Sr2CaGe2N2 (P21/m)
functional: r²SCAN
absorption of a small sphere in water (400 to 700 nm): 9.7 μm²/μm³
absorption of a small sphere in water (700 to 1350 nm): 7.8 μm²/μm³

Zn2MnTa2O8 (C2/c, no. 15), (110) surface, Zn (out of ZnO) termination above O, O (out of ZnO) and Mn
functional: r²SCAN+U
surface energy: 1.20 J/m²

Ga2SiS (I-42d, no. 122), (102) surface
functional: r²SCAN+rVV10
surface energy: 0.95 J/m²

Cd4BeSe5 (I-4, no. 82)
functional: r²SCAN+rVV10
elastic constant (C16): 7.7 GPa

GdSi2 (I41/amd, no. 141)
functional: r²SCAN
elastic constant (C11): 123 GPa
elastic constant (C12): 54.7 GPa
elastic constant (C13): 85.3 GPa
elastic constant (C33): 116 GPa
elastic constant (C44): 27.7 GPa
elastic constant (C66): 53.4 GPa

C14H12CdN8S2 (P-1, no. 2)
functional: r²SCAN+rVV10 shifted to the HSE06 gap
refractive index at 589 nm (at 56° from c): 1.70
refractive index at 589 nm (at 31° from b): 1.80
refractive index at 589 nm (at 23° from a): 2.30

Pt2Cu5 (C2/c, no. 15)
functional: HSE03
density of states within about 0.4 eV of the Fermi level: 0.263 states/eV per atom

Ge(SO3)2 (P21/c), interstitial Cu
functional: r²SCAN with HSE06 band edges
remark: further charges may be stable
transition level above valence band (+2/+1): 1.27 eV
transition level below conduction band (+2/+1): 3.80 eV
transition level above valence band (+1/-1): 4.06 eV
transition level below conduction band (+1/-1): 1.00 eV

La6RhAl2 (P-62m)
functional: r²SCAN
field gradient Vzz (Rh): 10.8 ×10²¹ V/m²
field gradient's asymmetry (Rh): 0.01

magnesium niobate (100) with a tantalum pentoxide (100) overlayer
functional: r²SCAN+rVV10
work of separation: 1.63 J/m²
shortest distance across: 2.05 Å
interface dipole: 1.84 eV

ZnCrAsO6 (P42nm, no. 102)
functional: r²SCAN+U
magnetisation: 0.14 T

GaAl2Te3 (C2/m, no. 12), at 600 K
functional: r²SCAN+rVV10
median speed (heat carriers along the best direction): 1.4 km/s
median lifetime (heat carriers along the best direction): 13 ps

Zn3Mn2Ta4O16 (P1)
functional: r²SCAN+U
mean electron effective mass: 12.00 electron masses

Ni5AlSe2 (I4/mmm, no. 139), +0.75% biaxial strain in the (001) plane
functional: TASK
reflectance at 589 nm: 57.14 %
refractive index at 589 nm: 2.591
extinction coefficient at 589 nm: 3.359
refractive index at 193 nm: 1.881
extinction coefficient at 193 nm: 1.394

MgZr2Al2 (P4/mbm, no. 127)
functional: r²SCAN
formation energy: -0.36 eV per atom

YAgZrS4 (Imma), Br substituting for S (next to 1 Ag, 2 Y and 1 Zr), 1 in 16
functional: LDA
remark: doubtful: it includes the strain energy of another functional's geometry
substitution energy: -0.20 eV